| Formula | Space group | Functional | Result |
|---|---|---|---|
| hafnium trisulfide | No. 11 | r2SCAN and r2SCAN+rVV10 | ε(0) 10 |
| LiCu3AlSbO6 | P312 | DFT-r2SCAN | net spin moment 0.0 μ_B/atom |